First-principles data

1. amorphous SiO2/HfO2 interface modified by an oxide layer of 75 at.% Tm and 25 at.% Pa on a cation basis: r²SCAN (remark: a learned potential made the glass) Vth shift -0.113 V, thickness gain 2.68 Å, formation energy E_f per cation (crystalline oxide reference) 0.146 eV
2. amorphous SiO2/HfO2 interface modified by an oxide layer of 75 at.% Ge and 25 at.% Y on a cation basis: r²SCAN (remark: a learned potential made the glass) Vth shift -0.084 V, thickness gain 2.66 Å, formation energy E_f per cation (crystalline oxide reference) 0.184 eV